crystal & space group & theory & electronic contribution to the dielectric constant & lowest zone-centre optical mode frequency [cm-1] & highest zone-centre vibrational frequency including the LO shift [cm-1] & experiment \\
\hline
chalcopyrite zinc germanium phosphide & I-42d & r2SCANh & 9.77 & 103 & 411 & electronic permittivity = 10.07 (chalcopyrite) \\